| crystal | functional | remark | dielectric constant κ (static) |
|---|---|---|---|
| glassy Si0.77Al0.12P0.11Ox | DFT-r2SCAN | a learned potential made the glass | 3.930 |
| glassy hafnium silicon oxide (Si/(Hf+Si) = 0.13) | DFT-r2SCAN | a learned potential made the glass | 17.3 |
| glassy aluminum silicon oxynitride (Al0.71Si0.29O1.238N0.272) | DFT-r2SCAN | a learned potential made the glass | 8.191 |
| amorphous Ge48Se23Te21S8 | DFT-r2SCAN | a learned potential made the glass | 23.280 |
| glassy lanthanum aluminum oxynitride (La0.62Al0.38O1.206N0.196) | DFT-r2SCAN | a learned potential made the glass | 21.942 |
| glassy Si0.26Ge0.25Te0.25Se0.24 | DFT-r2SCAN | a learned potential made the glass | 13.645 |
| glassy Ta0.68Ge0.24Te0.08Ox | DFT-r2SCAN | a learned potential made the glass | 16.074 |
| glassy BAlYOx (B:Al:Y = 55:26:19) | DFT-r2SCAN | a learned potential made the glass | 8.300 |
| glassy S0.4Te0.26Ge0.21Sb0.13 | DFT-r2SCAN | a learned potential made the glass | 17.1 |
| glassy Si0.54Y0.29Ca0.17Ox | DFT-r2SCAN | a learned potential made the glass | 8.986 |
| glassy La0.41Hf0.38Ta0.21Ox | DFT-r2SCAN | a learned potential made the glass | 20.6 |
| amorphous Zr51Al25Si12Ta12 oxide | DFT-r2SCAN | a learned potential made the glass | 15.9 |
| glassy BH (atomic ratio B:H = 66:34, ρ = 1.306 g/cm³) | DFT-r2SCAN | a learned potential made the glass | 6.635 |
| amorphous Zn62Ga17Si12In9 oxide | DFT-r2SCAN | a learned potential made the glass | 11.989 |
| glassy H0.45C0.25Si0.2O0.1 (ρ = 2.290 g/cm³) | DFT-r2SCAN | a learned potential made the glass | 5.69 |
| glassy zirconium hafnium oxynitride (Zr0.91Hf0.09O0.8N0.8) | DFT-r2SCAN | a learned potential made the glass | 29.9 |